Task: estimate the DFT (r2SCAN) result for PaZrAs2 (space group P4/nmm).
Answer: net moment per formula unit 0.00 μB

Task: estimate the HSE06+D3 result for tetragonal CuLiK₂Te₂ (space group No. 115).
Answer: net moment per formula unit 0.00 μB

Task: estimate the DFT-PBE result for Fe2Co3Ni3 (space group P4mm) (remark: another spin order may be lower).
Answer: net moment per formula unit 12.1 μB

Task: estimate the hybrid DFT (HSE06) result for Hg3TeI4 (space group P1).
Answer: net moment per formula unit 0.00 μB

Q: What does r²SCAN+rVV10 give for monoclinic SiTeO₅ (space group No. 4)?
A: The net moment per formula unit is 0.00 μB.

Q: What does r²SCAN+U+rVV10 give for triclinic copper(II) trifluoromethanesulfonate (space group No. 2)?
A: The net moment per formula unit is 0.00 μB.

Task: estimate the vdW-DF-C09 result for LaFeO3 (space group Imma).
Answer: net moment per formula unit 0.00 μB

Q: What does TPSS give for hexagonal PtCo₆Rh (space group No. 187)?
A: The net moment per formula unit is 11.38 μB.

Q: What does DFT (r2SCAN) give for orthorhombic Cu₂SiS₃ (space group No. 36)?
A: The net moment per formula unit is 0.00 μB.

Q: What does DFT (r2SCAN) give for orthorhombic Ni₆CoMn (space group No. 25) (remark: another spin order may be lower)?
A: The net moment per formula unit is 9.61 μB.

Q: What does WC give for NiPdMn2 (space group I4/mmm) (remark: not the ground state)?
A: The net moment per formula unit is 8.74 μB.

Q: What does DFT (r2SCAN) give for LiSc16Co24Ir7 (space group C2/m)?
A: The net moment per formula unit is 0.00 μB.

Task: estimate the DFT (r2SCAN) result for double perovskite EuSr₂SbO₆.
Answer: net moment per formula unit 6.0 μB

Task: estimate the optB86b-vdW result for LiHf3Te6 (space group P-3m1).
Answer: net moment per formula unit 0.00 μB

Task: estimate the r²SCAN+rVV10 result for monoclinic OsPTe (space group No. 14).
Answer: net moment per formula unit 0.00 μB

Q: What does r²SCAN+rVV10 give for rhombohedral Pt₂TlSe₃ (space group No. 166)?
A: The net moment per formula unit is 0.00 μB.

Q: What does r²SCAN+rVV10 give for orthorhombic AcSb₂ (space group No. 64)?
A: The net moment per formula unit is 0.00 μB.

Q: What does r²SCAN+U+rVV10 give for monoclinic Mn₂I₃F (space group No. 5)?
A: The net moment per formula unit is 0.00 μB.

Task: estimate the DFT (r2SCAN) result for trigonal HfFe₅La₃O₁₄ (space group No. 150) (remark: another spin order may be lower).
Answer: net moment per formula unit 4.99 μB

Q: What does r²SCAN+rVV10 give for Sn2Te3 (space group P4/nmm)?
A: The net moment per formula unit is 0.00 μB.

Q: What does DFT (r2SCAN) give for cubic Sc₇S₈ (space group No. 225)?
A: The net moment per formula unit is 0.00 μB.

Q: What does DFT (r2SCAN) give for trigonal RbCsCN₂ (space group No. 164)?
A: The net moment per formula unit is 0.00 μB.

Q: What does DFT (r2SCAN) give for orthorhombic AgLa₂O₄ (space group No. 64)?
A: The net moment per formula unit is 0.00 μB.

Q: What does PBEsol+SOC give for spinel V₂MgO₄ (space group No. 227) (remark: not the ground state)?
A: The net moment per formula unit is 3.85 μB.

Q: What does DFT (r2SCAN) give for monoclinic Pt₇OsRu₈VSc₁₅ (space group No. 8)?
A: The net moment per formula unit is 0.00 μB.

Q: What does r²SCAN+rVV10 give for monoclinic TaCoS₄ (space group No. 11)?
A: The net moment per formula unit is 0.00 μB.

Q: What does HSE06+D3 give for tetragonal Li₅SbTe (space group No. 123)?
A: The net moment per formula unit is 0.00 μB.

Q: What does DFT (r2SCAN) give for Fe5Ni6Cu (space group Cmmm)?
A: The net moment per formula unit is 18.86 μB.

Q: What does HSEsol give for monoclinic In₁₅Ag₁₆AsSe₁₆S₁₆ (space group No. 5)?
A: The net moment per formula unit is 0.00 μB.

Task: estimate the DFT (r2SCAN) result for triclinic Ti₂CaS₄ (space group No. 2).
Answer: net moment per formula unit 0.00 μB

Q: What does r²SCAN+rVV10 give for tetragonal Y₂Si₃O₃N₄ (space group No. 113)?
A: The net moment per formula unit is 0.00 μB.

Task: estimate the DFT (r2SCAN) result for orthorhombic Bi₂MgCa₂ (space group No. 36).
Answer: net moment per formula unit 0.00 μB